According to DFT (r2SCAN), intermetallic V$_{5}$Ru (Cmmm) has a unit cell volume of 157.8 Å³, a number of formula units Z of 2 and a volume per atom of 13.15 Å³.